r²SCAN+rVV10 gives InGa2Al2Sb5 in R3m a magnetic moment of 0.00 μB per formula unit.
WC gives Co6 Ta1 Ti1 in #123 (remark: another spin order may be lower) a total moment μ_tot of 4.04 μB per formula unit.